Computed values

YCuO2 in C2/m, monoclinic / optPBE-vdW / mean atomic volume 15.7 Å³ per atom
AlB4N5 in Imm2, orthorhombic / PET-OMat-S+D3(BJ) (machine-learned potential) / mean atomic volume 6.7 Å³ per atom